Calculated properties

| crystal | symmetry | functional | remark | result |
|---|---|---|---|---|
| Mo₂Ta₂KSi₈N₁₆ | Cmcm, no. 63 | r²SCAN | - | total spin moment 0.00 μB per formula unit |
| PdLi₂O₂ | Immm, no. 71 | r²SCAN+rVV10 | - | net moment 0.00 μB/formula unit |
| In₂PdSr₈ | C2/m, no. 12 | r²SCAN | - | total spin moment 0.65 μB/formula unit |
| Rh₃CoCa₂ | R3̄m, no. 166 | r²SCAN | another spin order may be lower | magnetic moment 2.59 μB per formula unit |